Calculated properties

formula & symmetry & functional & computed minimum vertical gap between the valence and conduction bands [eV] & computed E_g (with SOC) [eV] \\
\hline
trigonal ordered Rb1.5Na0.5CO3 & P-3m1, #164 & HSE & 5.13 & 5.13 \\
orthorhombic thallium nickel gallium oxide (TlNiGaO4) & Imma, #74 & HSE & 1.86 & 1.87 \\